Ba2IrSr6 (space group Fm-3m) by r2SCAN -> mean atoms-in-molecules (AIM) basin volume for Ba 55.2 Å³, mean atoms-in-molecules (AIM) basin volume for Sr 49.4 Å³, mean atoms-in-molecules (AIM) basin volume for Ir 63.5 Å³
PdSi3Sr2Zn4 (space group P-4m2) by r2SCAN -> density of electronic states at εF 0.34 per eV per atom
GaP(100) [F-43m] on a CaHCl(001) [P4/nmm] substrate by r²SCAN+rVV10 -> interface separation energy 0.453 J/m2, minimum atom–atom distance between film and substrate 2.83 Å, interfacial dipole shift 0.329 eV
Y2NiRuZn (space group Imm2) by r2SCAN -> stiffness matrix element C44 20.0 GPa, stiffness matrix element C55 46.3 GPa, stiffness matrix element C66 41.5 GPa
amorphous B67H24N9 at 1.426 g/cm³ by r²SCAN+rVV10 (remark: a learned potential made the glass; this method failed its lab check; its conductivities tend to be low) -> κ at 300 K in the Allen-Feldman model 0.626 W/(m·K), thermal diffusivity α at 300 K 0.365 mm²/s
alpha-molybdenum disilicide (space group I4/mmm) by r²SCAN, from the Fermi surface -> average plasma frequency ωp 2.32 eV
Al5Ta3 (space group Pmmm) by PBEsol -> electrical resistivity at 300 K 23.5 μΩ cm
As2K3Tl (space group Ibam) by r²SCAN+rVV10 -> mean Bader effective charge QB of K 0.75 e, mean Bader effective charge QB of Tl 0.24 e, mean Bader effective charge QB of As -1.25 e
BrFRb2 (space group P4/nmm) by r²SCAN with spin–orbit coupling -> r2SCAN+SOC band gap 4.84 eV
Co2FeAl(110) [Fm-3m] on a PbBi2S4(001) [Pnma] substrate by r²SCAN+rVV10 -> minimum atom–atom distance between film and substrate 2.27 Å
pyrite-type zinc disulfide, temp. 300 K by r2SCAN -> cutoff frequency for 50% of the phonon heat transport 46 cm^-1, cutoff frequency for 90% of the phonon heat transport 148 cm^-1
strontium magnesium niobate (space group P-3m1) by r2SCAN (remark: has imaginary modes) -> maximum imaginary frequency in the phonon spectrum (given as negative) -134 cm^-1, phonon cutoff frequency 861 cm^-1, zone-center wavenumber νLO of the highest longitudinal mode 857 cm^-1